DFT results

crystal, symmetry, system, theory, remark, result
Hf₄WZn₃, P4/mmm, -, r2SCAN, -, ⟨q_Bader⟩(Hf) 1.14 e; ⟨q_Bader⟩(W) -1.43 e; ⟨q_Bader⟩(Zn) -1.04 e
B₂CoEu₂O₆, C2/m, -, HSE06, -, calculated band gap 1.22 eV
MnPt₂Sc, I4/mmm, -, r2SCAN+SOC, -, magnetocrystalline anisotropy constant 0.60 MJ/m³; magnetic anisotropy energy (MAE) 0.24 meV per magnetic atom; magnetic anisotropy field HK 1.9 T; magnetic hardness parameter κ 1.07; theoretical limit of the magnetic energy product (BH)_max 132 kJ/m³; spin contribution to the magnetization 0.81 T
RuTe₂(111) [Pa-3] contacted by LaMg₃(111) [Fm-3m], -, -, r2SCAN+rVV10 with HSE06 band edges, this method failed a lab check: a barrier's change between two metals on one substrate, electron injection barrier -0.31 eV; hole injection barrier 1.02 eV
SnTiTe4, P2/m, at 1.5 GPa, HSE06+D3(BJ), -, DOS within ~0.2 eV of EF 0.279 states/eV per atom
AlCuSr₂Zn₆, R-3m, -, r2SCAN, -, absorption cross section per unit volume of a small sphere in water from 400 to 700 nm 17 μm²/μm³; absorption cross section per unit volume of a small sphere in water from 700 to 1350 nm 4.6 μm²/μm³
F₉H₃Pa, Cc, -, r2SCAN+rVV10, -, Pa 6d electron count per atom (filled states) 1.2; barycentre of the filled part of the Pa 6d band referenced to the valence band edge Ev -2.62 eV; Pa 5f electron count per atom (filled states) 1.3; barycentre of the filled part of the Pa 5f band referenced to the valence band edge Ev -1.59 eV; H 1s electron count per atom (filled states) 0.3; barycentre of the filled part of the H 1s band referenced to the valence band edge Ev -5.70 eV
ScTi₂V, P4/mmm, -, r2SCAN, -, Sc 3d electron count per atom (filled states) 1.8; centre of gravity of the occupied Sc 3d states with respect to the Fermi energy -1.20 eV; Ti 3d electron count per atom (filled states) 2.9; centre of gravity of the occupied Ti 3d states with respect to the Fermi energy -1.25 eV; V 3d electron count per atom (filled states) 4.0; centre of gravity of the occupied V 3d states with respect to the Fermi energy -1.38 eV